{"formula": "Ga2 Hf1 Li1 Rh4", "sg": "P4/mmm", "case": "(113) face", "xc": "r2SCAN", "WF [eV]": 4.04}
{"formula": "beta-BeO", "case": "Co dopant on a Be site, in the growth that favours it most", "xc": "r2SCAN with HSE06 band edges", "defect formation energy of the +3 charge state for E_F at the valence band edge [eV]": -0.51, "defect formation energy of the +2 charge state for E_F at the valence band edge [eV]": -1.23, "defect formation energy of the +1 charge state for E_F at the valence band edge [eV]": -0.84, "defect formation energy of the 0 charge state for E_F at the valence band edge [eV]": 1.55, "defect formation energy of the -1 charge state for E_F at the valence band edge [eV]": 7.80, "defect formation energy of the -2 charge state for E_F at the valence band edge [eV]": 15.88}
{"formula": "Ni1 O2 Pt1", "sg": "R-3m", "xc": "r2SCAN+U", "d(log moment)/d(log volume)": 1.36, "K [GPa]": 186}
{"formula": "Mn3 Rh4 Sc1", "sg": "Im-3m", "xc": "r2SCAN", "magnetic moment per atom [μB/atom]": 1.62}
{"formula": "Ag1 Al1 As4 Si2", "sg": "I-4", "xc": "HSE06", "calculated band-gap energy [eV]": 1.44}
{"formula": "Na2Te2O7", "sg": "Imma", "case": "electrons", "xc": "HSE06+SOC", "peak relaxation-time-normalized power factor at room temperature [×10¹⁰ W/(m K² s)]": 2.8, "peak relaxation-time-normalized power factor at 600 K [×10¹⁰ W/(m K² s)]": 7.6, "peak relaxation-time-normalized power factor at 900 K [×10¹⁰ W/(m K² s)]": 14}
{"formula": "I4/mcm Ba3SiO5(112) on Pm-3m LaAlO3(110)", "xc": "r2SCAN+rVV10 with HSE06 band edges", "valence band lineup (Ba3SiO5 measured from LaAlO3) [eV]": 1.59, "conduction band lineup (Ba3SiO5 measured from LaAlO3) [eV]": 1.66}
{"formula": "AgYTe2(001)/MgTe2(100) junction", "xc": "r2SCAN+rVV10 with HSE06 band edges", "valence band lineup (AgYTe2 measured from MgTe2) [eV]": 0.26, "conduction band lineup (AgYTe2 measured from MgTe2) [eV]": -0.04}